Q: What does r2SCAN with HSE06 band edges give for largely disordered Ti₃Ni in contact with amorphous ZrO₂ (remark: a learned potential made the glass; doubtful)?
A: The hole barrier is 4.263 eV.

Q: What does r2SCAN with HSE06 band edges give for crystalline IrNi on amorphous HfSiO4 (remark: a learned potential made the glass; doubtful)?
A: The hole barrier is 3.668 eV.

Q: What does r2SCAN with hybrid band edges give for amorphous P₀.₇Hf₀.₃O₂.₃₅ on GaN (remark: a learned potential made the glass)?
A: The hole barrier is 1.81 eV.

Task: estimate the r2SCAN with HSE06 band edges result for crystalline NbTa in contact with amorphous ZrO₂, interfacial oxygen 2 nm⁻² (remark: a learned potential made the glass; doubtful).
Answer: hole barrier 4.007 eV

Q: What does r2SCAN with HSE06 band edges give for Co3Hf on amorphous HfO2 (remark: a learned potential made the glass; doubtful)?
A: The hole barrier is 4.054 eV.

Task: estimate the r2SCAN with hybrid band edges result for amorphous Ge₀.₆Hf₀.₄O₁.₂₂N₀.₅₂ on 4H-SiC (remark: a learned potential made the glass).
Answer: hole barrier 1.209 eV

Q: What does r2SCAN+rVV10 with HSE06 band edges give for the PtTe–single-layer BiOI interface (remark: this method failed a lab check: a barrier's change between two contacts, against spectra)?
A: The hole barrier is 2.08 eV.

Q: What does r2SCAN with HSE06 band edges give for largely disordered AlHf on amorphous HfO2 with 2 O/nm² between them (remark: a learned potential made the glass; doubtful)?
A: The hole barrier is 4.354 eV.

Q: What does r2SCAN with HSE06 band edges give for crystalline NbYC₂ in contact with amorphous HfSiO₄ (remark: a learned potential made the glass; doubtful)?
A: The hole barrier is 4.784 eV.

Q: What does r2SCAN with HSE06 band edges give for BiGa in contact with amorphous Al₂O₃ (remark: a learned potential made the glass; doubtful)?
A: The hole barrier is 4.21 eV.

Task: estimate the r2SCAN+rVV10 with HSE06 band edges result for the ZrC(100)–single-layer BiOCl interface (remark: this method failed a lab check: a barrier's change between two contacts, against spectra).
Answer: hole barrier 3.847 eV

Task: estimate the r2SCAN with HSE06 band edges result for crystalline Hf₃NbN₄ in contact with amorphous Al₂O₃, interfacial oxygen 2 nm⁻² (remark: a learned potential made the glass; doubtful).
Answer: hole barrier 4.489 eV

Q: What does r2SCAN with hybrid band edges give for amorphous Ti0.8Y0.2O1.9 on monolayer WSe2 (remark: a learned potential made the glass; this method failed its lab check)?
A: The hole barrier is 2.912 eV.

Task: estimate the r2SCAN with HSE06 band edges result for Ni3Nb on amorphous ZrO2 (remark: a learned potential made the glass; doubtful).
Answer: hole barrier 3.699 eV

Task: estimate the r2SCAN with hybrid band edges result for amorphous Hf₀.₈Al₀.₂O₁.₁₆N₀.₅ on 4H-SiC (remark: a learned potential made the glass).
Answer: hole barrier 1.12 eV

Task: estimate the r2SCAN with hybrid band edges result for amorphous Tm0.6Al0.4O1.5 on GaN (remark: a learned potential made the glass; 4f levels left out).
Answer: hole barrier 1.258 eV

Task: estimate the r2SCAN+rVV10 with HSE06 band edges result for monolayer BiOBr on Fe(110) (remark: this method failed a lab check: a barrier's change between two contacts, against spectra).
Answer: hole barrier 3.641 eV

Task: estimate the r2SCAN with HSE06 band edges result for Lu₃Ru in contact with amorphous SiO₂ (remark: a learned potential made the glass; doubtful).
Answer: hole barrier 5.935 eV

Task: estimate the r2SCAN with HSE06 band edges result for AuCr in contact with amorphous Al₂O₃ (remark: a learned potential made the glass; doubtful).
Answer: hole barrier 3.80 eV

Task: estimate the r2SCAN with HSE06 band edges result for Ga₃Be in contact with amorphous HfO₂ (remark: a learned potential made the glass; doubtful).
Answer: hole barrier 4.196 eV

Task: estimate the r2SCAN with HSE06 band edges result for largely disordered BeSc on amorphous Al2O3 with 2 O/nm² between them (remark: a learned potential made the glass; doubtful).
Answer: hole barrier 5.21 eV

Q: What does r2SCAN with hybrid band edges give for amorphous Mg₂Nb₂O₇ on 4H-SiC (remark: a learned potential made the glass)?
A: The hole barrier is 2.58 eV.

Q: What does r2SCAN with HSE06 band edges give for largely disordered Ni₃Zr in contact with amorphous ZrO₂, interfacial oxygen 7 nm⁻² (remark: a learned potential made the glass; doubtful)?
A: The hole barrier is 3.746 eV.

Q: What does r2SCAN+rVV10 with HSE06 band edges give for TiC(100) deposited on Bi₂Se₃(0001) (remark: this method failed a lab check: a barrier's change between two metals on one substrate)?
A: The hole barrier is 1.05 eV.